When a random solid solution of Cu₀.₇₅Ag₀.₂₅AlTe₂ (I-42d) is calculated with DFT-HSE06, the calculated band-gap energy (incl. SOC) is 2.03 eV and the calculated bowing parameter b of the energy gap is 0.24 eV.
We ran DFT-r2SCAN on Ru5 Ta3 (Pbam) and found that its calculated band-gap energy (incl. SOC) is 0.00 eV.